Al1 Li2 Ni1 O4 (C2/m) was studied in DFT (PBE) (remark: another spin order may be lower), where its total magnetic moment equals 1.00 μB per formula unit.